Calculated properties

compound	symmetry	theory	result
CsCl-type YZn	-	r2SCAN meta-GGA	energy above hull (E_hull) 0.0 meV per atom; energy of cohesion 3.18 eV per atom; DOS at the Fermi level 0.95 per eV per atom; Sommerfeld parameter γ from the bare DOS at EF 4.48 mJ/(mol K²); calculated density 5.65 g/cm^3
Cr12Al17	I-43m, No. 217	r2SCAN meta-GGA	energy above hull (E_hull) 220 meV per atom; energy of cohesion 3.55 eV per atom; DOS at the Fermi level 0.49 per eV per atom; Sommerfeld parameter γ from the bare DOS at EF 33.6 mJ/(mol K²); calculated density 4.18 g/cm^3
TiRhPtSn	I-4m2, No. 119	r2SCAN meta-GGA	energy above hull (E_hull) 108 meV per atom; energy of cohesion 5.49 eV per atom; DOS at the Fermi level 0.28 per eV per atom; Sommerfeld parameter γ from the bare DOS at EF 2.60 mJ/(mol K²); calculated density 12.04 g/cm^3; formation energy with SOC -0.712 eV per atom
Ti5WCo4	P4/mmm, No. 123	r2SCAN meta-GGA	energy above hull (E_hull) 39 meV per atom; energy of cohesion 5.33 eV per atom; DOS at the Fermi level 0.64 per eV per atom; Sommerfeld parameter γ from the bare DOS at EF 15.1 mJ/(mol K²); calculated density 7.87 g/cm^3; formation energy with SOC -0.296 eV per atom
Nb13Au3	Pmmm, No. 47	r2SCAN meta-GGA	energy above hull (E_hull) 0.0 meV per atom; energy of cohesion 5.98 eV per atom; DOS at the Fermi level 1.03 per eV per atom; Sommerfeld parameter γ from the bare DOS at EF 38.7 mJ/(mol K²); calculated density 10.42 g/cm^3; formation energy with SOC -0.136 eV per atom
Y2Ni4Ge3Sb	P-4m2, No. 115	r2SCAN meta-GGA	energy above hull (E_hull) 76 meV per atom; energy of cohesion 4.75 eV per atom; DOS at the Fermi level 0.49 per eV per atom; Sommerfeld parameter γ from the bare DOS at EF 11.6 mJ/(mol K²); calculated density 7.51 g/cm^3; formation energy with SOC -0.644 eV per atom
Sr3FeTc2O9	P-3m1, No. 164	r2SCAN+U	energy above hull (E_hull) 0.0 meV per atom; DOS at the Fermi level 0.26 per eV per atom; Sommerfeld parameter γ from the bare DOS at EF 9.0 mJ/(mol K²); calculated density 5.96 g/cm^3
Nb4Mo11B20	Immm, No. 71	r2SCAN meta-GGA	energy above hull (E_hull) 22 meV per atom; energy of cohesion 6.62 eV per atom; DOS at the Fermi level 0.37 per eV per atom; Sommerfeld parameter γ from the bare DOS at EF 30.1 mJ/(mol K²); calculated density 7.97 g/cm^3
MgZr2Rh3	Cmmm, No. 65	r2SCAN meta-GGA	energy above hull (E_hull) 44 meV per atom; energy of cohesion 5.71 eV per atom; DOS at the Fermi level 0.50 per eV per atom; Sommerfeld parameter γ from the bare DOS at EF 7.08 mJ/(mol K²); calculated density 8.49 g/cm^3
PtCu2Au	Pmmm, No. 47	r2SCAN meta-GGA	energy above hull (E_hull) 0.0 meV per atom; energy of cohesion 4.35 eV per atom; DOS at the Fermi level 0.29 per eV per atom; Sommerfeld parameter γ from the bare DOS at EF 2.72 mJ/(mol K²); calculated density 15.44 g/cm^3; formation energy with SOC -0.130 eV per atom
LiBa2AuBi2	P-6m2, No. 187	r2SCAN+rVV10	energy above hull (E_hull) 3 meV per atom; energy of cohesion 3.47 eV per atom; DOS at the Fermi level 0.02 per eV per atom; Sommerfeld parameter γ from the bare DOS at EF 0.30 mJ/(mol K²); calculated density 7.63 g/cm^3; formation energy with SOC -0.956 eV per atom
Hf6Zr2N	Fm-3m, No. 225	r2SCAN meta-GGA	energy above hull (E_hull) 97 meV per atom; energy of cohesion 6.42 eV per atom; DOS at the Fermi level 0.95 per eV per atom; Sommerfeld parameter γ from the bare DOS at EF 20.25 mJ/(mol K²); calculated density 11.51 g/cm^3; formation energy with SOC -0.387 eV per atom
Ca4CuAu3	Pmm2, No. 25	r2SCAN meta-GGA	energy above hull (E_hull) 22 meV per atom; energy of cohesion 3.48 eV per atom; DOS at the Fermi level 0.59 per eV per atom; Sommerfeld parameter γ from the bare DOS at EF 11.12 mJ/(mol K²); calculated density 6.79 g/cm^3; formation energy with SOC -0.675 eV per atom
RuIrGe2	Pmc21	r2SCAN meta-GGA	energy above hull (E_hull) 25 meV per atom; energy of cohesion 5.58 eV per atom; DOS at the Fermi level 0.30 per eV per atom; Sommerfeld parameter γ from the bare DOS at EF 2.84 mJ/(mol K²); calculated density 12.23 g/cm^3; formation energy with SOC -0.268 eV per atom
Pd5IrTe12	C2/m, No. 12	r2SCAN+rVV10	energy above hull (E_hull) 32 meV per atom; energy of cohesion 3.64 eV per atom; DOS at the Fermi level 0.39 per eV per atom; Sommerfeld parameter γ from the bare DOS at EF 16.4 mJ/(mol K²); calculated density 8.13 g/cm^3; formation energy with SOC -0.315 eV per atom
NbRh2	Pnma, No. 62	r2SCAN meta-GGA	energy above hull (E_hull) 9 meV per atom; energy of cohesion 6.30 eV per atom; DOS at the Fermi level 0.68 per eV per atom; Sommerfeld parameter γ from the bare DOS at EF 4.80 mJ/(mol K²); calculated density 11.01 g/cm^3